The (100) surface of CaPd4Ge2 [P42/mnm] was studied in DFT (r2SCAN), where its vacuum work function equals 3.3 eV.
Within PBEsol+SOC, trigonal Mo7RhNi2 [P3m1] (in the Ru7RhNi2 lattice) is found to have a DOS near E_F (about ±0.2 eV) of 0.937 states/eV per atom.
Al6Ge5 [R-3c] was studied in DFT (r2SCAN), where its directionally averaged linear thermal expansion coefficient α_L at 1000 K equals 9.6 ppm/K and its directionally averaged linear thermal expansion coefficient α_L at 1300 K equals 9.7 ppm/K.
Within r2SCAN shifted to the HSE06 gap, monoclinic CsRbAt2O6 [Pm] is found to have a static index of refraction (electronic only) of 2.15, an electronic contribution to the dielectric constant of 4.62, a refractive index at 589 nm of 2.27, a birefringence Δn at long wavelengths of 0.114, a Δn at 589 nm of 0.148 and an Abbe number of 11.